Ta3AsP2 [P-6m2] by PET-OMat-S (machine-learned potential) → volume of the conventional unit cell 98.69 Å³, number of formula units Z 1
intermetallic YPdAu$_{4}$ [Cmcm] by DFT-PBEsol → unit cell volume (Z = 4) 432.1 Å³, volume per atom 18.00 Å³
silicon(IV) oxide [P6$_{2}$22] by SevenNet-l3i5 (machine-learned potential) → unit cell volume 126.2 Å³, number of formula units Z 3
sodium mercury cadmium fluoride (NaHgCdF$_{6}$) [Pc] by DFT (r2SCAN) → cell volume (Z = 2) 243.4 Å³, volume per atom 13.52 Å³
intermetallic ZrRuFeSn [F$\bar{4}$3m] by MACE-MPA-0 (machine-learned potential) → cell volume V (16 atoms) 259.7 Å³
intermetallic TaCu$_{5}$ [P6$_{3}$22] by DFT (r2SCAN) → unit cell volume 152.4 Å³, number of atoms in the cell 12
beryllium tin antimonide (BeSnSb$_{2}$) [I$\bar{4}$2d] by DFT (r2SCAN) → conventional cell volume (16 atoms) 452.1 Å³, volume per atom 28.26 Å³
intermetallic MgRhPdGa [F$\bar{4}$3m] by hybrid DFT (HSE06) → volume of the unit cell (16 atoms) 228.6 Å³
calcium lead bismuth antimonide (Ca$_{3}$Pb$_{6}$BiSb$_{2}$) [C2/m] by DFT (r2SCAN) → unit cell volume (24 atoms) 713.9 Å³
intermetallic Lu$_{2}$AgTl [Fm$\bar{3}$m] by DFT-PBEsol → unit cell volume (16 atoms) 369.2 Å³
niobium telluride (Nb$_{3}$Te$_{4}$) [P6$_{3}$/m] by r²SCAN+rVV10 → unit cell volume (Z = 2) 364.1 Å³
intermetallic TaW$_{2}$Mo$_{5}$ [I4/mmm] by PET-OMAD-S (machine-learned potential) → cell volume V (16 atoms) 250.5 Å³
vanadium rhodium silicide (V$_{5}$RhSi$_{2}$) [P$\bar{4}$m2] by r²SCAN+SOC → volume of the conventional unit cell 101.9 Å³, number of formula units Z 1
GaP [R-3m] by DFT (LDA) → volume of the unit cell (hexagonal axes) 236.4 Å³, number of formula units Z 6
MgPdSe [F-43m] by DFT (r2SCAN) → unit cell volume 228.6 Å³, number of formula units Z 4, volume per atom 19.05 Å³
titanium(II) selenide [Pnma] by r²SCAN+rVV10 → unit-cell volume 139.0 Å³, number of atoms in the cell 8, volume per atom 17.38 Å³